* amorphous Ti55Hf27Al18 oxide: r2SCAN+rVV10 (remark: a learned potential made the glass) vibrational entropy at 300 K 2.06 k_B per atom, zero-point energy 75.9 meV/atom
* Ba6IrP2Br3 (space group C2/m): r2SCAN+rVV10 vibrational entropy (50 K) 112 J/(mol K), vibrational entropy (100 K) 259 J/(mol K), vibrational entropy (200 K) 445 J/(mol K), vibrational entropy (298 K) 560 J/(mol K), vibrational entropy (600 K) 768 J/(mol K), vibrational entropy (1000 K) 919 J/(mol K)
* ScCu6Au6 (space group Immm): r2SCAN energy above hull 35 meV/atom, cohesive energy 3.90 eV/atom, states at Fermi level 0.36 per eV per atom, unenhanced Sommerfeld coefficient 10.9 mJ/(mol K²), density 13.51 g/cm³, formation energy with spin-orbit coupling -0.222 eV/atom
* BaPt3O6 (space group Cmmm, no. 65): PBEsol lowest optical phonon at the zone centre (negative if imaginary) 74.26 cm⁻¹, mean linear thermal expansion coefficient at 300 K 5.333 10⁻⁶/K, mean Grüneisen parameter at 300 K 1.127, heat capacity at constant pressure at 300 K 197.3 J/(mol K), entropy at 298.15 K 216.7 J/(mol K)
* NaLaTiO4 (space group P4/nmm): r2SCAN vibrational entropy (50 K) 12.6 J/(mol K), vibrational entropy (100 K) 45.5 J/(mol K), vibrational entropy (200 K) 111.3 J/(mol K), vibrational entropy (298 K) 163.8 J/(mol K), vibrational entropy (600 K) 271.6 J/(mol K), vibrational entropy (1000 K) 357.0 J/(mol K)
* Ba2PtNi3 (space group R-3m, no. 166): PBEsol+DMFT electronic heat capacity coefficient γ 9.588 mJ/(mol K²)
* non-crystalline SiC:H (29 at.% Si, 38 at.% C and 33 at.% H, 2.379 g/cc): r2SCAN+rVV10 (remark: a learned potential made the glass) vibrational entropy at 300 K 0.936 k_B per atom, zero-point energy 169 meV/atom
* MgCoAl5 (space group P4/mmm, no. 123): r2SCAN energy above hull 56 meV/atom, cohesive energy 3.66 eV/atom, states at Fermi level 0.35 per eV per atom, unenhanced Sommerfeld coefficient 5.81 mJ/(mol K²), density 3.25 g/cm³
* Zr2Ni2Sb, (100) film, about 10 Å thick (on the ordered crystal's own axes), with Au for the outermost Ni: PBEsol+DMFT electronic heat capacity coefficient γ 7.585 mJ/(mol K²)
* Al3CoNi2 (space group P4/mmm, no. 123): PBEsol+DMFT electronic heat capacity coefficient γ 6.720 mJ/(mol K²)
* Sc4IrCo (space group P4/mmm): PBEsol+DMFT electronic heat capacity coefficient γ 20.574 mJ/(mol K²)
* GaAlSb2 (space group I-42d, no. 122): PBEsol (remark: doubtful: differences from other cells or methods may come from unequal k-meshes, smearings or other settings) mean linear thermal expansion coefficient at 300 K 4.635 10⁻⁶/K, mean Grüneisen parameter at 300 K 0.551, entropy at 298.15 K 144.84 J/(mol K)